Calculations on electron transport in Ba1 Cu2 S3 Se1 Sn1 (No. 1) with r2SCAN + SOC yield a Seebeck coefficient at 300 K (doping 1e+18 per cm³) of -347 μV/K, a Seebeck coefficient at 300 K (doping 1e+19 per cm³) of -164 μV/K, a Seebeck coefficient at 300 K (doping 1e+20 per cm³) of -48 μV/K and a Seebeck coefficient at 300 K (doping 1e+21 per cm³) of -31 μV/K.
With HSE06 + SOC, we obtain for p-type carriers in tetragonal As2O5 (remark: The holes are so heavy that they may hop rather than move in bands, which the calculation assumes) a Seebeck coefficient at 300 K (doping 1e+18 per cm³) of 680 μV/K, a Seebeck coefficient at 300 K (doping 1e+19 per cm³) of 482 μV/K, a Seebeck coefficient at 300 K (doping 1e+20 per cm³) of 287 μV/K and a Seebeck coefficient at 300 K (doping 1e+21 per cm³) of 117 μV/K.
Calculations on electrons in ScP3O9 (Cc) with r2SCAN + SOC (remark: The electrons are so heavy that they may hop rather than move in bands, which the calculation assumes) yield a Seebeck coefficient at 300 K (doping 1e+18 per cm³) of -702 μV/K, a Seebeck coefficient at 300 K (doping 1e+19 per cm³) of -504 μV/K, a Seebeck coefficient at 300 K (doping 1e+20 per cm³) of -307 μV/K and a Seebeck coefficient at 300 K (doping 1e+21 per cm³) of -122 μV/K.
With r2SCAN + SOC, we obtain for p-type carriers in As1 Li2 Na1 O4 (No. 31) (remark: The holes are so heavy that they may hop rather than move in bands, which the calculation assumes) a Seebeck coefficient at 300 K (doping 1e+18 per cm³) of 732 μV/K, a Seebeck coefficient at 300 K (doping 1e+19 per cm³) of 534 μV/K, a Seebeck coefficient at 300 K (doping 1e+20 per cm³) of 341 μV/K and a Seebeck coefficient at 300 K (doping 1e+21 per cm³) of 174 μV/K.
Calculations on electron transport in Gd2S3-type Sc2O3 with HSE06 + SOC yield a Seebeck coefficient at 300 K (doping 1e+18 per cm³) of -462 μV/K, a Seebeck coefficient at 300 K (doping 1e+19 per cm³) of -267 μV/K and a Seebeck coefficient at 300 K (doping 1e+20 per cm³) of -102 μV/K.
Calculations on electron transport in La1 N2 O1 Ta1 (No. 69) with r2SCAN + SOC (remark: The undoped crystal's own electrons and holes change the coefficient by 10 μV/K or more up to 10¹⁸ per cm³ at 900 K, and the second set's often at heavier doping and lower temperature too. Those values hang on the gap, and on giving electrons and holes the same relaxation time. r2SCAN usually makes a gap too narrow. HSE06 gives these bands a gap of 1.60 eV) yield a Seebeck coefficient at 300 K (doping 1e+18 per cm³) of -529 μV/K, a Seebeck coefficient at 300 K (doping 1e+19 per cm³) of -336 μV/K, a Seebeck coefficient at 300 K (doping 1e+20 per cm³) of -163 μV/K and a Seebeck coefficient at 300 K (doping 1e+21 per cm³) of -39 μV/K.
Calculations on p-type carriers in Ag2 Cd1 S2 Se2 Sn1 (No. 42) with r2SCAN + SOC (remark: The undoped crystal's own electrons and holes change the coefficient by 10 μV/K or more up to 10¹⁹ per cm³ at 600 K and up to 10²⁰ at 900 K, and the second set's often at heavier doping and lower temperature too. Those values, of which some even have their sign reversed, hang on the gap, and on giving electrons and holes the same relaxation time. r2SCAN usually makes a gap too narrow. HSE06 gives these bands a gap of 0.91 eV) yield a Seebeck coefficient at 300 K (doping 1e+18 per cm³) of 489 μV/K, a Seebeck coefficient at 300 K (doping 1e+19 per cm³) of 297 μV/K, a Seebeck coefficient at 300 K (doping 1e+20 per cm³) of 139 μV/K and a Seebeck coefficient at 300 K (doping 1e+21 per cm³) of 77 μV/K.
With r2SCAN + SOC, we obtain for holes in AgZnInTe3 (Cm) (remark: The undoped crystal's own electrons and holes change the coefficient by 10 μV/K or more up to 10¹⁸ per cm³ at 600 K and up to 10¹⁹ at 900 K, and the second set's often at heavier doping and lower temperature too. Those values hang on the gap, and on giving electrons and holes the same relaxation time. r2SCAN usually makes a gap too narrow. HSE06 gives these bands a gap of 0.87 eV) a Seebeck coefficient at 300 K (doping 1e+18 per cm³) of 406 μV/K, a Seebeck coefficient at 300 K (doping 1e+19 per cm³) of 228 μV/K, a Seebeck coefficient at 300 K (doping 1e+20 per cm³) of 107 μV/K and a Seebeck coefficient at 300 K (doping 1e+21 per cm³) of 26 μV/K.
With r2SCAN + SOC, we obtain for holes in Na4SiO4 (P-1) (remark: The holes are so heavy that they may hop rather than move in bands, which the calculation assumes) a Seebeck coefficient at 300 K (doping 1e+18 per cm³) of 796 μV/K, a Seebeck coefficient at 300 K (doping 1e+19 per cm³) of 598 μV/K, a Seebeck coefficient at 300 K (doping 1e+20 per cm³) of 400 μV/K and a Seebeck coefficient at 300 K (doping 1e+21 per cm³) of 208 μV/K.
With HSE06 + SOC, we obtain for holes in NaZn(CO3)(OH) (Pc) a Seebeck coefficient at 300 K (doping 1e+18 per cm³) of 709 μV/K, a Seebeck coefficient at 300 K (doping 1e+19 per cm³) of 511 μV/K, a Seebeck coefficient at 300 K (doping 1e+20 per cm³) of 316 μV/K and a Seebeck coefficient at 300 K (doping 1e+21 per cm³) of 146 μV/K.
Calculations on electron transport in Ag1 As1 O4 Zn1 (No. 82) with HSE06 + SOC yield a Seebeck coefficient at 300 K (doping 1e+18 per cm³) of -366 μV/K, a Seebeck coefficient at 300 K (doping 1e+19 per cm³) of -179 μV/K and a Seebeck coefficient at 300 K (doping 1e+20 per cm³) of -52 μV/K.
Calculations on electron transport in K1 Sb1 Sn1 (No. 186) with HSE06 + SOC yield a Seebeck coefficient at 300 K (doping 1e+18 per cm³) of -488 μV/K, a Seebeck coefficient at 300 K (doping 1e+19 per cm³) of -293 μV/K, a Seebeck coefficient at 300 K (doping 1e+20 per cm³) of -122 μV/K and a Seebeck coefficient at 300 K (doping 1e+21 per cm³) of -33 μV/K.
Calculations on electron transport in As3 N1 Sn2 Zn2 (No. 5) with HSE06 + SOC yield a Seebeck coefficient at 300 K (doping 1e+18 per cm³) of -142 μV/K and a Seebeck coefficient at 300 K (doping 1e+19 per cm³) of -46 μV/K.
Calculations on electron transport in Al1 Ba1 Bi1 S4 (No. 11) with r2SCAN + SOC yield a Seebeck coefficient at 300 K (doping 1e+18 per cm³) of -674 μV/K, a Seebeck coefficient at 300 K (doping 1e+19 per cm³) of -476 μV/K, a Seebeck coefficient at 300 K (doping 1e+20 per cm³) of -284 μV/K and a Seebeck coefficient at 300 K (doping 1e+21 per cm³) of -104 μV/K.
Calculations on electron transport in Ba1 O4 S1 (No. 62) with HSE06 + SOC yield a Seebeck coefficient at 300 K (doping 1e+18 per cm³) of -400 μV/K, a Seebeck coefficient at 300 K (doping 1e+19 per cm³) of -210 μV/K, a Seebeck coefficient at 300 K (doping 1e+20 per cm³) of -67 μV/K and a Seebeck coefficient at 300 K (doping 1e+21 per cm³) of -42 μV/K.
Calculations on holes in BaAg2SnSe4 (I222) with HSE06 + SOC yield a Seebeck coefficient at 300 K (doping 1e+18 per cm³) of 368 μV/K, a Seebeck coefficient at 300 K (doping 1e+19 per cm³) of 181 μV/K and a Seebeck coefficient at 300 K (doping 1e+20 per cm³) of 54 μV/K.
Calculations on electrons in BaTeO4 (P21/c) with r2SCAN + SOC yield a Seebeck coefficient at 300 K (doping 1e+18 per cm³) of -425 μV/K, a Seebeck coefficient at 300 K (doping 1e+19 per cm³) of -233 μV/K, a Seebeck coefficient at 300 K (doping 1e+20 per cm³) of -83 μV/K and a Seebeck coefficient at 300 K (doping 1e+21 per cm³) of -20 μV/K.
With r2SCAN + SOC, we obtain for holes in SnBS3 (P21/c) a Seebeck coefficient at 300 K (doping 1e+18 per cm³) of 672 μV/K, a Seebeck coefficient at 300 K (doping 1e+19 per cm³) of 474 μV/K, a Seebeck coefficient at 300 K (doping 1e+20 per cm³) of 278 μV/K and a Seebeck coefficient at 300 K (doping 1e+21 per cm³) of 100 μV/K.
With HSE06 + SOC, we obtain for electron transport in Ge5 S4 Se1 (No. 12) a Seebeck coefficient at 300 K (doping 1e+18 per cm³) of -318 μV/K, a Seebeck coefficient at 300 K (doping 1e+19 per cm³) of -186 μV/K, a Seebeck coefficient at 300 K (doping 1e+20 per cm³) of -84 μV/K and a Seebeck coefficient at 300 K (doping 1e+21 per cm³) of -30 μV/K.
With HSE06 + SOC, we obtain for p-type carriers in Ge1 N4 Si1 Zn2 (No. 121) a Seebeck coefficient at 300 K (doping 1e+18 per cm³) of 650 μV/K, a Seebeck coefficient at 300 K (doping 1e+19 per cm³) of 452 μV/K, a Seebeck coefficient at 300 K (doping 1e+20 per cm³) of 258 μV/K and a Seebeck coefficient at 300 K (doping 1e+21 per cm³) of 104 μV/K.
Calculations on electron transport in Ba1 N2 O2 Si2 (No. 60) with r2SCAN + SOC yield a Seebeck coefficient at 300 K (doping 1e+18 per cm³) of -527 μV/K, a Seebeck coefficient at 300 K (doping 1e+19 per cm³) of -330 μV/K, a Seebeck coefficient at 300 K (doping 1e+20 per cm³) of -139 μV/K and a Seebeck coefficient at 300 K (doping 1e+21 per cm³) of -19 μV/K.
Calculations on p-type carriers in Ca1 Ga1 Ge1 (No. 194) with HSE06 + SOC yield a Seebeck coefficient at 300 K (doping 1e+18 per cm³) of -16 μV/K and a Seebeck coefficient at 300 K (doping 1e+19 per cm³) of -16 μV/K.
Calculations on electron transport in Mo1 N3 Y1 (No. 15) with HSE06 + SOC yield a Seebeck coefficient at 300 K (doping 1e+18 per cm³) of -636 μV/K, a Seebeck coefficient at 300 K (doping 1e+19 per cm³) of -439 μV/K, a Seebeck coefficient at 300 K (doping 1e+20 per cm³) of -251 μV/K and a Seebeck coefficient at 300 K (doping 1e+21 per cm³) of -99 μV/K.
With HSE06 + SOC, we obtain for electrons in Sn3(PO4)F3 (R3) a Seebeck coefficient at 300 K (doping 1e+18 per cm³) of -681 μV/K, a Seebeck coefficient at 300 K (doping 1e+19 per cm³) of -483 μV/K, a Seebeck coefficient at 300 K (doping 1e+20 per cm³) of -288 μV/K and a Seebeck coefficient at 300 K (doping 1e+21 per cm³) of -116 μV/K.
Calculations on p-type carriers in Al2 O4 Sr1 (No. 173) with r2SCAN + SOC yield a Seebeck coefficient at 300 K (doping 1e+18 per cm³) of 657 μV/K, a Seebeck coefficient at 300 K (doping 1e+19 per cm³) of 459 μV/K, a Seebeck coefficient at 300 K (doping 1e+20 per cm³) of 264 μV/K and a Seebeck coefficient at 300 K (doping 1e+21 per cm³) of 84 μV/K.
With r2SCAN + SOC, we obtain for p-type carriers in Au1 Ca1 P1 (No. 194) (remark: The undoped crystal's own electrons and holes change the coefficient by 10 μV/K or more up to 10²⁰ per cm³ at 300 K, up to 10²⁰ at 600 K and up to 10²⁰ at 900 K, and the second set's often at heavier doping and lower temperature too. Those values, of which some even have their sign reversed, hang on the overlap, and on giving electrons and holes the same relaxation time. r2SCAN can close a real gap) a Seebeck coefficient at 300 K (doping 1e+18 per cm³) of -3 μV/K, a Seebeck coefficient at 300 K (doping 1e+19 per cm³) of -1 μV/K, a Seebeck coefficient at 300 K (doping 1e+20 per cm³) of 3 μV/K and a Seebeck coefficient at 300 K (doping 1e+21 per cm³) of 18 μV/K.
With r2SCAN + SOC, we obtain for electrons in Sr3SnSe4 (P4/mmm) (remark: The undoped crystal's own electrons and holes change the coefficient by 10 μV/K or more up to 10¹⁸ per cm³ at 900 K, and the second set's often at heavier doping and lower temperature too. Those values hang on the gap, and on giving electrons and holes the same relaxation time. r2SCAN usually makes a gap too narrow. HSE06 gives these bands a gap of 0.96 eV) a Seebeck coefficient at 300 K (doping 1e+18 per cm³) of -417 μV/K, a Seebeck coefficient at 300 K (doping 1e+19 per cm³) of -221 μV/K and a Seebeck coefficient at 300 K (doping 1e+20 per cm³) of -55 μV/K.
With HSE06 + SOC, we obtain for electron transport in O5 Se1 Ta1 (No. 1) a Seebeck coefficient at 300 K (doping 1e+18 per cm³) of -542 μV/K, a Seebeck coefficient at 300 K (doping 1e+19 per cm³) of -347 μV/K, a Seebeck coefficient at 300 K (doping 1e+20 per cm³) of -175 μV/K and a Seebeck coefficient at 300 K (doping 1e+21 per cm³) of -54 μV/K.
Calculations on electron transport in Bi1 S6 Sc3 (No. 11) with HSE06 + SOC yield a Seebeck coefficient at 300 K (doping 1e+18 per cm³) of -530 μV/K, a Seebeck coefficient at 300 K (doping 1e+19 per cm³) of -334 μV/K, a Seebeck coefficient at 300 K (doping 1e+20 per cm³) of -155 μV/K and a Seebeck coefficient at 300 K (doping 1e+21 per cm³) of -32 μV/K.
Calculations on electron transport in As1 Cd2 Ge2 P3 (No. 5) with HSE06 + SOC yield a Seebeck coefficient at 300 K (doping 1e+18 per cm³) of -198 μV/K, a Seebeck coefficient at 300 K (doping 1e+19 per cm³) of -63 μV/K and a Seebeck coefficient at 300 K (doping 1e+20 per cm³) of -64 μV/K.
Calculations on electron transport in B2 Dy1 Ir3 (No. 191) with HSE yield a Seebeck coefficient at 300 K (doping 1e+18 per cm³) of -6 μV/K, a Seebeck coefficient at 300 K (doping 1e+19 per cm³) of -6 μV/K, a Seebeck coefficient at 300 K (doping 1e+20 per cm³) of -6 μV/K and a Seebeck coefficient at 300 K (doping 1e+21 per cm³) of -7 μV/K.
With r2SCAN + SOC, we obtain for electrons in ZnHfN2 (I41/amd) a Seebeck coefficient at 300 K (doping 1e+18 per cm³) of -436 μV/K, a Seebeck coefficient at 300 K (doping 1e+19 per cm³) of -244 μV/K, a Seebeck coefficient at 300 K (doping 1e+20 per cm³) of -87 μV/K and a Seebeck coefficient at 300 K (doping 1e+21 per cm³) of -19 μV/K.